Computed values

GaZn₂CuTe₄ (I4̄2m) by r2SCAN+rVV10 -> dω_max/dP 5.3 cm-1/GPa, Grüneisen parameter of the highest-frequency mode 1.43, lowest mode Grüneisen parameter γ_i, excluding modes below 50 cm-1 -1.5, bulk modulus (K) 55 GPa
InS (R3̄m) by r2SCAN+rVV10 -> dω_max/dP 6.9 cm-1/GPa, Grüneisen parameter of the highest-frequency mode 0.67, lowest mode Grüneisen parameter γ_i, excluding modes below 50 cm-1 0.3, bulk modulus (K) 29 GPa
cubic Li₂S by r2SCAN meta-GGA -> dω_max/dP 11.3 cm-1/GPa, Grüneisen parameter of the highest-frequency mode 1.24, lowest mode Grüneisen parameter γ_i, excluding modes below 50 cm-1 1.24, bulk modulus (K) 42 GPa [measured: bulk modulus = 52 GPa]
Ta₅Sb₄ (I4/m) by r2SCAN meta-GGA -> dω_max/dP 2.6 cm-1/GPa, Grüneisen parameter of the highest-frequency mode 1.37, lowest mode Grüneisen parameter γ_i, excluding modes below 50 cm-1 0.6, bulk modulus (K) 110 GPa